Simulation summary

Formula & Space group & Functional & Remark & Total spin moment [μB/formula unit] \\
\hline
triclinic Rb$_3$CrS$_3$ & P$\bar{1}$ & r2SCAN+rVV10 & - & 1.50 \\
cubic InMn$_4$NiSe$_8$ & F$\bar{4}$3m & PBEsol+SOC & another spin order may be lower & 13.66 \\